Calculated properties

* Cu2ZnSiSe2S2 (Pc): HSE06 theoretical band-gap energy 2.59 eV
* Cd2SnS3 (P-3m1), at the lattice parameters of Pb2SnS3: PBEsol theoretical band-gap energy 0.22 eV
* MgAu8Ga2 (P-1): HSE06 theoretical band-gap energy 0.00 eV
* LiNbO3-type ZnTiO3 (R3c), ε_[1-100] = +1.6%, uniaxial: r2SCAN theoretical band-gap energy 3.25 eV [observed: unstrained ZnTiO3 (R-3): band gap = 3.06 eV]
* CaAlNbO5 (Cc): PBE0 theoretical band-gap energy 5.79 eV
* Cs2La3Th3Ge5Se7 (P1): PBEsol theoretical band-gap energy 0.00 eV
* Zr2RhIr3Si4 (P-4m2): HSE06 theoretical band-gap energy 0.00 eV
* Ca2AlTaO6 (Fm-3m): HSE06 theoretical band-gap energy 5.19 eV